BaLaGaO4 (P212121) was studied in r2SCAN meta-GGA, where its energy above the convex hull equals 0.0 meV per atom, its cohesive energy equals 5.87 eV/atom and its density equals 6.33 g/cm3. Ca2Ni7P4 (Pmn21) was studied in r2SCAN meta-GGA, where its density equals 5.93 g/cm3, its ΔE vs. competing phases equals -18 meV per atom, its cohesive energy equals 4.66 eV/atom and its density of states at the Fermi level equals 0.55 per eV per atom.